| Formula | Functional | Remark | Result |
|---|---|---|---|
| ThRh3(111)/Ca2Ge(100) stack | r2SCAN+rVV10 with HSE06 band edges | this method failed a lab check: a barrier's change between two metals on one substrate | φ_Bn 0.230 eV; φ_Bp 0.464 eV |
| Ta2C on β-Ga2O3(001) | r2SCAN with HSE06 band edges | this method failed its lab check | φ_Bn 0.21 eV; φ_Bp 3.98 eV |
| Pt3Sn(111)/YOF(0001) interface | r2SCAN+rVV10 with HSE06 band edges | - | φ_Bn 3.82 eV |
| Zr(10-10)/ZrNCl monolayer | r2SCAN+rVV10 with HSE06 band edges | the sheet didn't stay whole; this method failed a lab check: a barrier's change between two contacts, against spectra | φ_Bn -0.229 eV; φ_Bp 3.11 eV |